Simulation summary

According to HSE06, trigonal Ca$_{2}$Sb$_{2}$O$_{7}$ [P3$_{1}$21] has a unit-cell volume (66 atoms) of 834.2 Å³ and a volume per atom of 12.64 Å³.
At the PET-OMat-S (machine-learned potential) level, orthorhombic NiCu$_{2}$Al [Cmmm] shows a unit-cell volume of 97.02 Å³, a number of atoms in the cell of 8 and a volume per atom of 12.13 Å³.
According to r2SCAN, InGa2AlSb4 [C2/m] has a unit-cell volume (16 atoms) of 399.3 Å³ and a volume per atom of 24.96 Å³.
At the PBEsol level, monoclinic Zr$_{3}$PtSi$_{4}$ [Pm] shows a unit-cell volume of 135.3 Å³ and a number of formula units Z of 1.
At the r2SCAN+rVV10 level, orthorhombic Zn$_{4}$Sb$_{2}$S$_{7}$ [Imm2] shows a unit-cell volume (Z = 2) of 592.0 Å³ and a volume per atom of 22.77 Å³.
According to r2SCAN, cubic Mo$_{3}$Zn [Pm$\bar{3}$n] has a unit-cell volume of 119.8 Å³ and a number of formula units Z of 2.
At the r2SCAN+rVV10 level, Co2B2O3Se3 [P3] shows a unit-cell volume of 596.4 Å³, a number of atoms in the cell of 40 and a volume per atom of 14.91 Å³.
At the LDA level, orthorhombic Pt$_{5}$IrGe$_{2}$Si [Amm2] shows a unit-cell volume of 267.7 Å³, a number of atoms in the cell of 18 and a volume per atom of 14.87 Å³.
At the SevenNet-0 (machine-learned potential) level, cubic Ta$_{3}$NbFe$_{12}$ [Im$\bar{3}$m] shows a unit-cell volume of 416.2 Å³ and a number of formula units Z of 2.
At the r2SCAN level, Mg5RhAu4 [P4/mmm] shows a unit-cell volume (Z = 1) of 168.8 Å³ and a volume per atom of 16.88 Å³.
According to r2SCAN+rVV10, TeO3 [Pnma] has a unit-cell volume of 185.3 Å³ and a number of formula units Z of 4.
At the HSE06 level, cubic Ru$_{7}$Co [Fm$\bar{3}$m] shows a unit-cell volume of 412.7 Å³, a number of formula units Z of 4 and a volume per atom of 12.90 Å³.
At the BEEF-vdW level, monoclinic SnGe$_{3}$S$_{2}$Se$_{6}$ [Pm] shows a unit-cell volume of 309.7 Å³ and a number of atoms in the cell of 12.
According to MACE-MPA-0 (machine-learned potential), Sr3SnTi2O9 [Cmmm] has a unit-cell volume (Z = 2) of 382.5 Å³.
At the HSE06 level, trigonal BaNi$_{2}$As$_{2}$ [P$\bar{3}$m1] shows a unit-cell volume of 102.3 Å³ and a number of atoms in the cell of 5.
At the r2SCAN level, monoclinic La$_{8}$Bi$_{2}$As$_{3}$PTe$_{2}$ [C2/m] shows a unit-cell volume (32 atoms) of 1032 Å³.
At the PET-OMat-S (machine-learned potential) level, VTaO4 [F222] shows a unit-cell volume of 306.8 Å³ and a number of atoms in the cell of 24.
According to PBEsol, orthorhombic BaHfZrOs$_{3}$PdAl$_{2}$ [Pmmn] has a unit-cell volume of 348.1 Å³, a number of atoms in the cell of 18 and a volume per atom of 19.34 Å³.
According to PBE0, tetragonal BeCd$_{3}$Te$_{4}$ [I$\bar{4}$2m] has a unit-cell volume (Z = 2) of 502.7 Å³.
At the PET-OMAD-S (machine-learned potential) level, B2 ScRu shows a unit-cell volume of 31.68 Å³ and a number of atoms in the cell of 2.
According to r2SCAN+rVV10, orthorhombic CsBaI$_{3}$ [Cmcm] has a unit-cell volume (20 atoms) of 1012 Å³.
According to PET-OMat-S (machine-learned potential), trigonal CrMoN$_{2}$ [P$\bar{3}$m1] has a unit-cell volume of 37.01 Å³ and a number of formula units Z of 1.
At the r2SCAN level, monoclinic W$_{2}$AlC [Cm] shows a unit-cell volume (Z = 2) of 104.3 Å³ and a volume per atom of 13.04 Å³.
At the rigid-ion Morse (force field) level, orthorhombic Ba$_{3}$ZrTi$_{2}$O$_{9}$ [Cmm2] (remark: doubtful) shows a unit-cell volume of 404.0 Å³, a number of formula units Z of 2 and a volume per atom of 13.47 Å³.